formula & symmetry & functional & magnetic moment [μB/formula unit] \\
\hline
GaScBi$_2$O$_6$ & R3 & r²SCAN+rVV10 & 0.00 \\
TlAg$_2$Lu$_2$ & P4/mbm & r2SCAN & 0.00 \\